- Ba3S2Se (space group Immm, orthorhombic), electron transport: HSE06+SOC absolute Seebeck coefficient S(T = 300 K) at doping level N = 1e+18 cm⁻³ -498 uV/K, absolute Seebeck coefficient S(T = 300 K) at doping level N = 1e+19 cm⁻³ -302 uV/K, absolute Seebeck coefficient S(T = 300 K) at doping level N = 1e+20 cm⁻³ -127 uV/K, absolute Seebeck coefficient S(T = 300 K) at doping level N = 1e+21 cm⁻³ -31 uV/K
- anti-K2NiF4-type Br2K4O, mobile holes (h⁺): r2SCAN+SOC absolute Seebeck coefficient S(T = 300 K) at doping level N = 1e+18 cm⁻³ 716 uV/K, absolute Seebeck coefficient S(T = 300 K) at doping level N = 1e+19 cm⁻³ 517 uV/K, absolute Seebeck coefficient S(T = 300 K) at doping level N = 1e+20 cm⁻³ 320 uV/K, absolute Seebeck coefficient S(T = 300 K) at doping level N = 1e+21 cm⁻³ 131 uV/K
- CaSn4Te5 (space group Immm, orthorhombic), mobile holes (h⁺): r2SCAN+SOC (remark: The undoped crystal's own electrons and holes change the coefficient by 10 μV/K or more up to 10¹⁸ per cm³ at 600 K and up to 10¹⁹ at 900 K, and the second set's often at heavier doping and lower temperature too. Those values hang on the gap, and on giving electrons and holes the same relaxation time. r2SCAN usually makes a gap too narrow. HSE06 gives these bands a gap of 0.40 eV) absolute Seebeck coefficient S(T = 300 K) at doping level N = 1e+18 cm⁻³ 229 uV/K, absolute Seebeck coefficient S(T = 300 K) at doping level N = 1e+19 cm⁻³ 94 uV/K, absolute Seebeck coefficient S(T = 300 K) at doping level N = 1e+20 cm⁻³ 84 uV/K, absolute Seebeck coefficient S(T = 300 K) at doping level N = 1e+21 cm⁻³ 26 uV/K
- BaLi2Si (space group Pmmn, orthorhombic), mobile holes (h⁺): r2SCAN+SOC (remark: The undoped crystal's own electrons and holes change the coefficient by 10 μV/K or more up to 10²⁰ per cm³ at 300 K, up to 10²⁰ at 600 K and up to 10²⁰ at 900 K, and the second set's often at heavier doping and lower temperature too. Those values hang on the overlap, and on giving electrons and holes the same relaxation time. r2SCAN can close a real gap. HSE06 gives these bands no gap) absolute Seebeck coefficient S(T = 300 K) at doping level N = 1e+18 cm⁻³ 14 uV/K, absolute Seebeck coefficient S(T = 300 K) at doping level N = 1e+19 cm⁻³ 15 uV/K, absolute Seebeck coefficient S(T = 300 K) at doping level N = 1e+20 cm⁻³ 23 uV/K, absolute Seebeck coefficient S(T = 300 K) at doping level N = 1e+21 cm⁻³ 18 uV/K
- InPt2SbTi2 (space group I-42d, tetragonal), electron transport: r2SCAN+SOC (remark: The undoped crystal's own electrons and holes change the coefficient by 10 μV/K or more up to 10¹⁸ per cm³ at 600 K and up to 10¹⁹ at 900 K, and the second set's often at heavier doping and lower temperature too. Those values, of which some even have their sign reversed, hang on the gap, and on giving electrons and holes the same relaxation time) absolute Seebeck coefficient S(T = 300 K) at doping level N = 1e+18 cm⁻³ -610 uV/K, absolute Seebeck coefficient S(T = 300 K) at doping level N = 1e+19 cm⁻³ -415 uV/K, absolute Seebeck coefficient S(T = 300 K) at doping level N = 1e+20 cm⁻³ -240 uV/K, absolute Seebeck coefficient S(T = 300 K) at doping level N = 1e+21 cm⁻³ -108 uV/K
- C6H8BKN4 (space group Cmc2_1, orthorhombic), mobile holes (h⁺): r2SCAN+SOC (remark: The holes are so heavy that they may hop rather than move in bands, which the calculation assumes) absolute Seebeck coefficient S(T = 300 K) at doping level N = 1e+18 cm⁻³ 802 uV/K, absolute Seebeck coefficient S(T = 300 K) at doping level N = 1e+19 cm⁻³ 604 uV/K, absolute Seebeck coefficient S(T = 300 K) at doping level N = 1e+20 cm⁻³ 406 uV/K, absolute Seebeck coefficient S(T = 300 K) at doping level N = 1e+21 cm⁻³ 211 uV/K
- BeMgS2 (space group Cm, monoclinic), electron transport: HSE06+SOC absolute Seebeck coefficient S(T = 300 K) at doping level N = 1e+18 cm⁻³ -497 uV/K, absolute Seebeck coefficient S(T = 300 K) at doping level N = 1e+19 cm⁻³ -302 uV/K, absolute Seebeck coefficient S(T = 300 K) at doping level N = 1e+20 cm⁻³ -126 uV/K, absolute Seebeck coefficient S(T = 300 K) at doping level N = 1e+21 cm⁻³ -30 uV/K
- CuFSeSn (space group P4/nmm, tetragonal), mobile holes (h⁺): r2SCAN+SOC (remark: The undoped crystal's own electrons and holes change the coefficient by 10 μV/K or more up to 10¹⁸ per cm³ at 600 K and up to 10¹⁹ at 900 K, and the second set's often at heavier doping and lower temperature too. Those values, of which some even have their sign reversed, hang on the gap, and on giving electrons and holes the same relaxation time. r2SCAN usually makes a gap too narrow. HSE06 gives these bands a gap of 1.23 eV) absolute Seebeck coefficient S(T = 300 K) at doping level N = 1e+18 cm⁻³ 643 uV/K, absolute Seebeck coefficient S(T = 300 K) at doping level N = 1e+19 cm⁻³ 445 uV/K, absolute Seebeck coefficient S(T = 300 K) at doping level N = 1e+20 cm⁻³ 251 uV/K, absolute Seebeck coefficient S(T = 300 K) at doping level N = 1e+21 cm⁻³ 80 uV/K
- Hf2TlC (space group P63/mmc), holes: r2SCAN+SOC (remark: The undoped crystal's own electrons and holes change the coefficient by 10 μV/K or more up to 10²¹ per cm³ at 300 K, up to 10²¹ at 600 K and up to 10²¹ at 900 K, and the second set's often at heavier doping and lower temperature too. Those values hang on the overlap, and on giving electrons and holes the same relaxation time. r2SCAN can close a real gap. HSE06 gives these bands no gap) absolute Seebeck coefficient S(T = 300 K) at doping level N = 1e+18 cm⁻³ 7 uV/K, absolute Seebeck coefficient S(T = 300 K) at doping level N = 1e+19 cm⁻³ 7 uV/K, absolute Seebeck coefficient S(T = 300 K) at doping level N = 1e+20 cm⁻³ 7 uV/K, absolute Seebeck coefficient S(T = 300 K) at doping level N = 1e+21 cm⁻³ 7 uV/K
- TiFeCoAl (space group F-43m), electrons: HSE06+SOC absolute Seebeck coefficient S(T = 300 K) at doping level N = 1e+18 cm⁻³ -710 uV/K, absolute Seebeck coefficient S(T = 300 K) at doping level N = 1e+19 cm⁻³ -512 uV/K, absolute Seebeck coefficient S(T = 300 K) at doping level N = 1e+20 cm⁻³ -315 uV/K, absolute Seebeck coefficient S(T = 300 K) at doping level N = 1e+21 cm⁻³ -130 uV/K
- montroydite (HgO) (space group Pnma), holes: r2SCAN+SOC absolute Seebeck coefficient S(T = 300 K) at doping level N = 1e+18 cm⁻³ 656 uV/K, absolute Seebeck coefficient S(T = 300 K) at doping level N = 1e+19 cm⁻³ 459 uV/K, absolute Seebeck coefficient S(T = 300 K) at doping level N = 1e+20 cm⁻³ 268 uV/K, absolute Seebeck coefficient S(T = 300 K) at doping level N = 1e+21 cm⁻³ 115 uV/K
- HfO6Sr2Zr (space group Fm-3m, cubic), mobile holes (h⁺): r2SCAN+SOC absolute Seebeck coefficient S(T = 300 K) at doping level N = 1e+18 cm⁻³ 730 uV/K, absolute Seebeck coefficient S(T = 300 K) at doping level N = 1e+19 cm⁻³ 532 uV/K, absolute Seebeck coefficient S(T = 300 K) at doping level N = 1e+20 cm⁻³ 336 uV/K, absolute Seebeck coefficient S(T = 300 K) at doping level N = 1e+21 cm⁻³ 155 uV/K